monoclinic Ba2GeP2 (P21/c, no. 14), temperature: 600 / HSE06 / c-axis lattice thermal conductivity at 600 K from the Boltzmann transport equation with HSE06 0.99 W/(m·K)